Simulation summary

iron titanium oxide FeTiO3 (space group P1, No. 1)
functional: r2SCAN+U shifted to the HSE06 gap
refractive index n for 589 nm light polarised normal to (001): 2.37
n(589 nm) at 33° from the b axis: 2.52
real part of the refractive index at 589 nm with the electric field 3° off the a axis: 2.53

Y2Ni2In intermetallic (space group Immm, No. 71)
functional: PBEsol+DMFT
largest long-lived d-shell local moment in the paramagnetic state: 0.071 μ_B
largest instantaneous d-shell magnetic moment: 1.006 μ_B
ratio of the quasiparticle effective mass to the band mass: 1.207

(1 0 0)-oriented TeO2 surface (space group P-1, No. 2), top layer TeO, then O
functional: r2SCAN+rVV10
empty surface state depth below EC: 0.21 eV
directionally averaged tensile surface stress: 0.2 N/m

Y6GeTe2S3 (space group C2/m)
functional: r²SCAN
principal component of the electric field gradient at the germanium site: -1.00 ×10²¹ V/m²
EFG asymmetry (Ge): 0.57
Ge quadrupolar coupling constant CQ (absolute value): 4.73 MHz
frequency of the uppermost Ge NQR line: 0.768 MHz
principal component of the electric field gradient at the tellurium site: 4.35 ×10²¹ V/m²
EFG asymmetry (Te): 0.00